{"formula": "hexagonal AlMgLa3S7", "sg": "#173", "case": "sulfur vacancy defect, site 6c at 0.1 0.58 0.27", "xc": "HSE06", "(2+/0) CTL above the VBM [eV]": 2.25, "(2+/0) CTL below the CBM [eV]": 1.12, "(0/−) CTL above the VBM [eV]": 3.36, "(0/−) CTL below the CBM [eV]": 0.01}
{"formula": "orthorhombic TiLa2O5", "sg": "#62", "case": "niobium on the titanium site", "xc": "HSE06", "(+/0) CTL above the VBM [eV]": 4.22, "(+/0) CTL below the CBM [eV]": 0.91, "(0/−) CTL above the VBM [eV]": 4.72}
{"formula": "rutile MgF2", "sg": "P42/mnm", "case": "interstitial Mg", "xc": "HSE06", "remark": "further charges may be stable", "(2+/0) CTL above the VBM [eV]": 8.16, "(2+/0) CTL below the CBM [eV]": 1.31}
{"formula": "smirnite (Bi2O5Te)", "case": "hydrogen interstitial", "xc": "DD-RSH-CAM", "remark": "further charges may be stable", "(+/−) CTL above the VBM [eV]": 3.68, "(+/−) CTL below the CBM [eV]": 0.10}
{"formula": "Ruddlesden–Popper Zr2Ba3O7", "case": "potassium on the barium site, site 4e at 0 0 0.19", "xc": "HSE06", "(+/−) CTL above the VBM [eV]": 0.73, "(+/−) CTL below the CBM [eV]": 3.95}
{"formula": "calcium ferrite-type magnesium aluminate", "case": "lithium on the magnesium site", "xc": "DD-RSH-CAM", "remark": "further charges may be stable", "(0/−) CTL above the VBM [eV]": 1.89, "(0/−) CTL below the CBM [eV]": 7.19}
{"formula": "cubic ordered Ga0.25Al0.75P", "sg": "#215", "case": "silicon on the gallium site", "xc": "r²SCAN with HSE06 band edges", "(+/0) CTL above the VBM [eV]": 2.15, "(+/0) CTL below the CBM [eV]": 0.16}
{"formula": "monoclinic HgMg2Se3", "sg": "#9", "case": "thulium on the mercury site", "xc": "HSE06", "remark": "4f levels left out", "(+/0) CTL above the VBM [eV]": 2.17, "(+/0) CTL below the CBM [eV]": 0.03}
{"formula": "O1-NiO2", "sg": "P-3m1", "case": "F on O's site", "xc": "r²SCAN+rVV10 with HSE06 band edges", "remark": "further charges may be stable", "(+/0) CTL above the VBM [eV]": 1.48, "(+/0) CTL below the CBM [eV]": 1.01}
{"formula": "CaMgSi2O6", "sg": "C2/c", "case": "O vacancy, site 8f at 0.13 0.1 0.69", "xc": "DD-RSH-CAM", "remark": "further charges may be stable", "(2+/0) CTL above the VBM [eV]": 5.45, "(2+/0) CTL below the CBM [eV]": 3.60}
{"formula": "alpha-aluminum fluoride", "case": "magnesium on the aluminum site", "xc": "r²SCAN with HSE06 band edges", "remark": "further charges may be stable", "(0/−) CTL above the VBM [eV]": 3.17, "(0/−) CTL below the CBM [eV]": 7.34}
{"formula": "cubic lanthanum oxide", "case": "native oxygen interstitial", "xc": "HSE06", "(2+/+) CTL above the VBM [eV]": 0.27, "(2+/+) CTL below the CBM [eV]": 4.68, "(+/0) CTL above the VBM [eV]": 0.38, "(+/0) CTL below the CBM [eV]": 4.56, "(0/2−) CTL above the VBM [eV]": 1.61, "(0/2−) CTL below the CBM [eV]": 3.34}
{"formula": "tetragonal HgCuAgSiSe4", "sg": "#82", "case": "silicon vacancy defect", "xc": "r²SCAN with HSE06 band edges", "remark": "further charges may be stable", "(2+/0) CTL above the VBM [eV]": 0.27, "(2+/0) CTL below the CBM [eV]": 0.58, "(0/2−) CTL above the VBM [eV]": 0.73, "(0/2−) CTL below the CBM [eV]": 0.12}
{"formula": "ZnTe", "sg": "F-43m", "case": "Cl on Te's site", "xc": "r2SCAN", "remark": "the host may rearrange around Cl_Te(-1)", "(+/−) CTL above the VBM [eV]": 1.45}
{"formula": "monoclinic NbAlSr4O8", "sg": "#14", "case": "nitrogen on the oxygen site, site 4e at 0.05 0.71 0.87", "xc": "r²SCAN with HSE06 band edges", "(0/−) CTL above the VBM [eV]": 1.78, "(0/−) CTL below the CBM [eV]": 2.82}
{"formula": "Tb2Ti2O5S2", "sg": "I4/mmm", "case": "O vacancy, site 8g at 0 0.5 0.1", "xc": "DD-RSH-CAM", "remark": "further charges may be stable; 4f levels left out", "(2+/+) CTL above the VBM [eV]": 1.57, "(2+/+) CTL below the CBM [eV]": 1.04, "(+/0) CTL above the VBM [eV]": 2.14, "(+/0) CTL below the CBM [eV]": 0.47}
{"formula": "cubic ordered In0.25Al0.75Sb", "sg": "#215", "case": "indium vacancy defect", "xc": "r²SCAN+rVV10 with HSE06 band edges", "(0/−) CTL above the VBM [eV]": 0.30, "(0/−) CTL below the CBM [eV]": 1.20, "(−/2−) CTL above the VBM [eV]": 0.63, "(−/2−) CTL below the CBM [eV]": 0.87, "(2−/3−) CTL above the VBM [eV]": 0.89, "(2−/3−) CTL below the CBM [eV]": 0.62}
{"formula": "orthorhombic ordered Hg0.5Zn0.5Se", "sg": "#33", "case": "selenium antisite on the zinc site", "xc": "HSE06", "(2+/+) CTL above the VBM [eV]": 0.29, "(2+/+) CTL below the CBM [eV]": 0.78, "(+/0) CTL above the VBM [eV]": 0.37, "(+/0) CTL below the CBM [eV]": 0.70}
{"formula": "chalcopyrite CuBSe2", "sg": "#122", "case": "hydrogen interstitial", "xc": "r²SCAN with HSE06 band edges", "(+/−) CTL above the VBM [eV]": 0.52, "(+/−) CTL below the CBM [eV]": 1.87}
{"formula": "molybdenite (molybdenum disulfide)", "sg": "#194", "case": "sulfur antisite on the molybdenum site", "xc": "HSE06", "remark": "The perfect crystal gains by a distortion that a defect or a carrier set off in another calculation, so it is probably unstable at 0 K, and these numbers are for the undistorted form", "(0/−) CTL above the VBM [eV]": 0.81, "(0/−) CTL below the CBM [eV]": 0.54}
{"formula": "monoclinic CuBiO2", "sg": "#11", "case": "native bismuth interstitial", "xc": "HSE06", "remark": "further charges may be stable", "(3+/+) CTL above the VBM [eV]": 0.70, "(3+/+) CTL below the CBM [eV]": 1.13, "(+/−) CTL above the VBM [eV]": 1.50, "(+/−) CTL below the CBM [eV]": 0.33}
{"formula": "rhombohedral Sb2Te2S", "sg": "#166", "case": "nitrogen on the sulfur site", "xc": "r²SCAN+rVV10 with HSE06 band edges", "(0/−) CTL above the VBM [eV]": 0.00, "(0/−) CTL below the CBM [eV]": 0.46}
{"formula": "glassy Te33.33O66.67", "case": "tungsten on the tellurium site, mean over sites", "xc": "HSE06", "remark": "this method failed its lab check; a learned potential made the glass; the carrier often lies away from the defect", "(+/−) CTL above the VBM [eV]": 2.39, "(+/−) CTL below the CBM [eV]": 1.54, "(2+/−) CTL above the VBM [eV]": 2.52, "(2+/−) CTL below the CBM [eV]": 1.40}
{"formula": "triclinic BaAl2P4O14", "sg": "#2", "case": "fluorine on the oxygen site, site 2i at 0.23 0.64 0.98", "xc": "HSE06", "(+/−) CTL above the VBM [eV]": 4.15, "(+/−) CTL below the CBM [eV]": 3.33}
{"formula": "orthorhombic CuYBaSe3", "sg": "#63", "case": "yttrium antisite on the barium site", "xc": "r²SCAN+rVV10 with HSE06 band edges", "remark": "further charges may be stable", "(+/0) CTL above the VBM [eV]": 1.74, "(+/0) CTL below the CBM [eV]": 0.04}
{"formula": "In2O(PO4)", "sg": "P-1", "case": "N on O's site, site 2i at 0.21 0.18 0.71", "xc": "HSE06", "remark": "further charges may be stable", "(+/−) CTL above the VBM [eV]": 1.16, "(+/−) CTL below the CBM [eV]": 2.18}
{"formula": "tetragonal ordered In0.5Al0.5Sb", "sg": "#122", "case": "silicon on the aluminum site", "xc": "HSE06", "(+/0) CTL above the VBM [eV]": 1.33, "(+/0) CTL below the CBM [eV]": 0.00}
{"formula": "rhombohedral W2Zn2SrBa3O12", "sg": "#160", "case": "hydrogen interstitial", "xc": "r²SCAN with HSE06 band edges", "remark": "further charges may be stable", "(+/0) CTL above the VBM [eV]": 3.66, "(+/0) CTL below the CBM [eV]": 0.82}
{"formula": "monoclinic GaZnAgTe3", "sg": "#8", "case": "aluminum on the zinc site", "xc": "r²SCAN+rVV10 with HSE06 band edges", "(+/0) CTL above the VBM [eV]": 0.96, "(+/0) CTL below the CBM [eV]": 0.01}
{"formula": "orthorhombic hafnium oxide (HfO2)", "sg": "#29", "case": "yttrium–scandium defect pair (Y_Hf–Sc_Hf)", "xc": "PBE0", "remark": "the host may rearrange around Sc_Hf–Y_Hf(0)", "(0/2−) CTL above the VBM [eV]": 1.40}
{"formula": "beta-Al2Ca3N4", "case": "hydrogen interstitial", "xc": "r²SCAN with HSE06 band edges", "remark": "further charges may be stable", "(+/−) CTL above the VBM [eV]": 2.23, "(+/−) CTL below the CBM [eV]": 1.52}
{"formula": "C2H9BKN", "sg": "P21/c", "case": "Si on N's site", "xc": "DD-RSH-CAM", "(+/0) CTL above the VBM [eV]": 2.71, "(+/0) CTL below the CBM [eV]": 4.80, "(0/−) CTL above the VBM [eV]": 5.36, "(0/−) CTL below the CBM [eV]": 2.16}